DFT results

Mg₂PbZn₂Te₅ in I-4m2, no. 119, with the lattice vectors of Mg₂CdZn₂Te₅ / MN15 / computed energy band gap 2.68 eV
Rb3AsS3 in P213 / r2SCAN+rVV10 / S quadrupolar coupling constant CQ (absolute value) 28.9 MHz / highest NQR transition frequency for S 14.5 MHz